{"compound": "rhombohedral ZnFe2GeO6", "space_group": "R3", "method": "r2SCAN+U", "volume of the conventional unit cell (hexagonal axes) [Å³]": 300.6, "number of formula units Z": 3, "volume per atom [Å³]": 10.02}
{"compound": "TaPtAl", "space_group": "F-43m", "method": "r2SCAN", "volume of the conventional unit cell [Å³]": 219.8, "number of formula units Z": 4}
{"compound": "Ho2MnO4", "space_group": "Cmce", "method": "PBE+U", "volume of the conventional unit cell (28 atoms) [Å³]": 383.0, "volume per atom [Å³]": 13.68}
{"compound": "tetragonal TiWN2", "space_group": "P4_1", "method": "r2SCAN", "volume of the conventional unit cell (Z = 4) [Å³]": 156.5}
{"compound": "WSeF2", "space_group": "P3", "method": "r2SCAN+U+rVV10", "volume of the conventional unit cell (72 atoms) [Å³]": 1266, "volume per atom [Å³]": 17.58}
{"compound": "tetragonal PrMo2Si2C", "space_group": "P4/mmm", "method": "r2SCAN", "volume of the conventional unit cell (6 atoms) [Å³]": 97.08}
{"compound": "tetragonal NaTe2", "space_group": "I4/mcm", "method": "r2SCAN", "volume of the conventional unit cell [Å³]": 376.1, "number of formula units Z": 4, "volume per atom [Å³]": 31.34}
{"compound": "orthorhombic GaInAlN3", "space_group": "Imm2", "method": "MACE-MPA-0 (machine-learned potential)", "volume of the conventional unit cell [Å³]": 125.5, "number of formula units Z": 2}
{"compound": "pyrochlore lanthanum dititanate", "space_group": "Fd-3m", "method": "r2SCAN", "volume of the conventional unit cell [Å³]": 1133, "number of atoms in the cell": 88}
{"compound": "NaCd2InBr6", "space_group": "R3", "method": "r2SCAN", "volume of the conventional unit cell (hexagonal axes, 30 atoms) [Å³]": 924.2}
{"compound": "rhombohedral Cs4K3NaF8", "space_group": "R-3m", "method": "r2SCAN", "volume of the conventional unit cell (hexagonal axes, 48 atoms) [Å³]": 1050, "volume per atom [Å³]": 21.87}
{"compound": "YScGa6Al4N12", "space_group": "C2", "method": "PBEsol", "remark": "doubtful: it relaxed to a cell whose proportions differ from the given one's by over 8%", "volume of the conventional unit cell [Å³]": 564.7, "number of formula units Z": 2}
{"compound": "orthorhombic AgZn2AlS4", "space_group": "Pmn2_1", "method": "HSE06+D3", "volume of the conventional unit cell [Å³]": 318.4, "number of formula units Z": 2}
{"compound": "rhombohedral molybdenum(IV) sulfide", "method": "PBE+D3(BJ)", "volume of the conventional unit cell (hexagonal axes) [Å³]": 154.5, "number of atoms in the cell": 9}
{"compound": "CaZrP2", "space_group": "I41/amd", "method": "r2SCAN", "volume of the conventional unit cell [Å³]": 336.2, "number of atoms in the cell": 16}
{"compound": "monoclinic MgTiSi2O7", "space_group": "C2", "method": "SCAN+rVV10", "volume of the conventional unit cell [Å³]": 234.2, "number of atoms in the cell": 22}
{"compound": "tetragonal Al5N4As", "space_group": "I-4m2", "method": "r2SCAN-L", "volume of the conventional unit cell [Å³]": 244.6, "number of formula units Z": 2, "volume per atom [Å³]": 12.23}
{"compound": "tetragonal TiCuAl2", "space_group": "P4/mmm", "method": "r2SCAN", "volume of the conventional unit cell [Å³]": 57.82, "number of formula units Z": 1, "volume per atom [Å³]": 14.46}
{"compound": "hexagonal Hf5Sn3", "space_group": "P6_3/mcm", "method": "HSE06", "volume of the conventional unit cell [Å³]": 349.8, "number of formula units Z": 2, "volume per atom [Å³]": 21.86}
{"compound": "monoclinic CsRb3Zn2Sn2", "space_group": "Pm", "method": "LDA", "volume of the conventional unit cell [Å³]": 284.6, "number of formula units Z": 1}
{"compound": "tetragonal Cu3GeTe4", "space_group": "I-42m", "method": "r2SCAN+rVV10", "volume of the conventional unit cell (Z = 2) [Å³]": 412.2}
{"compound": "Li4H2O2BrCl", "space_group": "Pm", "method": "PBEsol+D3(BJ)", "volume of the conventional unit cell (Z = 1) [Å³]": 111.6}
{"compound": "MgCu2SiS4", "space_group": "Pmn21", "method": "LDA", "volume of the conventional unit cell [Å³]": 287.1, "number of atoms in the cell": 16}
{"compound": "CaCu2SiTe4", "space_group": "I-42m", "method": "PBEsol", "volume of the conventional unit cell (Z = 2) [Å³]": 460.4, "volume per atom [Å³]": 28.78}
{"compound": "CsBaAu3H6", "space_group": "R3", "method": "r2SCAN", "volume of the conventional unit cell (hexagonal axes, Z = 3) [Å³]": 757.7}
{"compound": "CsRbK4Br6", "space_group": "C2/m", "method": "r2SCAN", "volume of the conventional unit cell (Z = 2) [Å³]": 934.8, "volume per atom [Å³]": 38.95}
{"compound": "monoclinic Tl2Ga2SeS3", "space_group": "C2/c", "method": "r2SCAN", "volume of the conventional unit cell [Å³]": 1668, "number of formula units Z": 8, "volume per atom [Å³]": 26.06}
{"compound": "Na2SrSiS4", "space_group": "P-42c", "method": "PBEsol", "volume of the conventional unit cell (Z = 2) [Å³]": 406.5}
{"compound": "Ti3Ir2PdAl3", "space_group": "P-62m", "method": "r2SCAN", "volume of the conventional unit cell (9 atoms) [Å³]": 137.4}
{"compound": "trigonal Li2ZrBr6", "space_group": "P-31m", "method": "r2SCAN+rVV10", "volume of the conventional unit cell [Å³]": 239.3, "number of formula units Z": 1, "volume per atom [Å³]": 26.59}
{"compound": "cubic NaBa4Ta3O12", "space_group": "Im-3m", "method": "HSE06", "volume of the conventional unit cell (40 atoms) [Å³]": 566.9}
{"compound": "monoclinic Ca4Lu2Mn3Al9", "space_group": "C2", "method": "r2SCAN", "volume of the conventional unit cell (Z = 2) [Å³]": 736.2}